| formula | space group | theory | result |
|---|---|---|---|
| tetragonal MnFe2Co3 | P4/mmm | r2SCAN | entropy of lattice vibrations at 50 K 3.6 J/(mol K); entropy of lattice vibrations at 100 K 28.2 J/(mol K); entropy of lattice vibrations at 200 K 93.0 J/(mol K); entropy of lattice vibrations at 298 K 143.4 J/(mol K); entropy of lattice vibrations at 600 K 241.8 J/(mol K); entropy of lattice vibrations at 1000 K 316.8 J/(mol K) |
| IrPt5 | Cmmm | r2SCAN | energy above hull (E_hull) 55 meV/atom; crystal binding energy relative to isolated atoms 5.87 eV/atom; density of states at the Fermi energy 1.62 per eV per atom; unenhanced Sommerfeld coefficient γ 22.98 mJ/(mol K²); calculated density 21.39 g/cc; formation energy E_f calculated with spin–orbit coupling (SOC) 0.055 eV/atom |